First-principles data

In$_{0.25}$Al$_{0.3125}$Ga$_{0.4375}$As–Al$_{0.125}$Ga$_{0.875}$As$_{0.8125}$Sb$_{0.1875}$ heterointerface grown on GaAs$_{0.625}$Sb$_{0.375}$(001); HSE06 + spin-orbit coupling; conduction band step from In$_{0.25}$Al$_{0.3125}$Ga$_{0.4375}$As to Al$_{0.125}$Ga$_{0.875}$As$_{0.8125}$Sb$_{0.1875}$: -0.047 eV; valence band step from Al$_{0.125}$Ga$_{0.875}$As$_{0.8125}$Sb$_{0.1875}$ to In$_{0.25}$Al$_{0.3125}$Ga$_{0.4375}$As: -0.283 eV; computed band gap of In$_{0.25}$Al$_{0.3125}$Ga$_{0.4375}$As: 1.248 eV; computed band gap of Al$_{0.125}$Ga$_{0.875}$As$_{0.8125}$Sb$_{0.1875}$: 0.918 eV
YbAl$_{2}$As$_{2}$O$_{7}$ (R32); DFT-r2SCAN; hull distance: 110 meV atom⁻¹; atomization energy per atom: 5.37 eV atom⁻¹; ρ: 4.69 g/cm^3; E$_{form}$ (SOC): -2.460 eV atom⁻¹